{"formula": "rhombohedral SrCu2Ga", "sg": "R-3m, No. 166", "xc": "r2SCAN", "volume of the unit cell (hexagonal axes, Z = 3) [Å³]": 249.2}
{"formula": "monoclinic SnTiMoTe6", "sg": "Cm, No. 8", "xc": "PET-OMat-S (machine-learned potential)", "volume of the unit cell (18 atoms) [Å³]": 507.0, "volume per atom [Å³]": 28.17}
{"formula": "rhombohedral YInN2", "sg": "R-3m, No. 166", "xc": "PET-OMAD-S+D3(BJ) (machine-learned potential)", "volume of the unit cell (hexagonal axes, 12 atoms) [Å³]": 156.5, "volume per atom [Å³]": 13.04}
{"formula": "Ba3TiSn2O9", "sg": "P-3m1", "xc": "r2SCAN", "volume of the unit cell [Å³]": 204.5, "number of formula units Z": 1}
{"formula": "Co3RuAg6Cu6", "sg": "Pm", "xc": "PBEsol", "volume of the unit cell [Å³]": 214.8, "number of atoms in the cell": 16}
{"formula": "orthorhombic BaZn4O5", "sg": "Pca2_1, No. 29", "xc": "r2SCAN", "volume of the unit cell (Z = 8) [Å³]": 1096, "volume per atom [Å³]": 13.70}
{"formula": "InGaN2", "sg": "Cm", "xc": "SevenNet-l3i5 (machine-learned potential)", "volume of the unit cell (24 atoms) [Å³]": 331.8}
{"formula": "triclinic NiPtCu12", "sg": "P-1, No. 2", "xc": "HSE06", "volume of the unit cell (14 atoms) [Å³]": 169.6}